r²SCAN gives a substitutional Cl impurity at the O site (Cl_O) in α-aluminum(III) oxide (remark: the host may rearrange around Cl_O(-1)) a metastable transition level above valence band (0/-1) of 6.64 eV.

r²SCAN gives tricopper silicide (No. 139) a mean on site force constant (Cu) of 112 N/m and a mean on site force constant (Si) of 111 N/m.

r²SCAN predicts that YScCo2Ga (No. 44) (remark: metallic, and in good metals electrons carry most of the heat) has a bulk over shear modulus of 2.70, a longitudinal sound speed of 4.82 km/s, a transverse sound speed of 2.40 km/s, a mean sound speed of 2.69 km/s, a Debye temperature of 311 K and a minimum lattice thermal conductivity of 0.81 W/(m K).

r²SCAN+rVV10 gives P4/mmm Ba2Nb5O9(001) on R-3m RbTmS2(0001) a shortest distance across of 2.84 Å and an interface dipole of 1.03 eV.

r²SCAN predicts that SrPt6Ga12 (No. 166) has an interband ε2 (0.5 eV) of 56, an interband ε2 (0.75 eV) of 36, an interband ε2 (1 eV) of 29, an interband ε2 (1.25 eV) of 34, an interband ε2 (1.5 eV) of 36 and an interband ε2 (2 eV) of 30.

r²SCAN predicts that B3N2P (No. 44) (+3.6% biaxial strain in the (100) plane) has an energy relative to the unstrained cell of 42.80 meV/atom and a mean in-plane stress, positive in tension of 23.44 GPa.

HSE06 gives SrCuSF (No. 129) a bulk modulus in HSE06 of 69 GPa, a shear modulus in HSE06 of 36 GPa and a Young's modulus in HSE06 of 92 GPa.

r²SCAN predicts that NiRhAs6 (C2/m) (remark: metallic, and in good metals electrons carry most of the heat) has a bulk over shear modulus of 1.70, a longitudinal sound speed of 5.47 km/s, a transverse sound speed of 3.14 km/s, a mean sound speed of 3.49 km/s, a Debye temperature of 392 K and a minimum lattice thermal conductivity of 0.93 W/(m K).

r²SCAN gives CaF2-type PtGa2 a superconducting temperature at other mu star (0.10) of 3.1 K and a superconducting temperature at other mu star (0.16) of 1.5 K.

r²SCAN+rVV10 predicts that Ba3Ag2Zn2P4 (P-3m1) has a rms displacement along one axis at 0 K (Ba) of 0.039 Å, a rms displacement along one axis at 0 K (Ag) of 0.041 Å, a rms displacement along one axis at 0 K (Zn) of 0.051 Å and a rms displacement along one axis at 0 K (P) of 0.053 Å.

PBEsol gives CaAuAl (No. 189) a density of states within about 0.2 eV of the Fermi level of 0.544 states/eV per atom, a shear modulus (Hill average) of 33.65 GPa, a Young's modulus (Hill average) of 87.54 GPa, an elastic constant C11 of 107.5 GPa, an elastic constant C12 of 51.80 GPa and an elastic constant C13 of 54.99 GPa.

r²SCAN+rVV10 gives Rb3Tl2NpSe6 (No. 12) a states at Fermi level with spin-orbit coupling of 0.42 per eV per atom.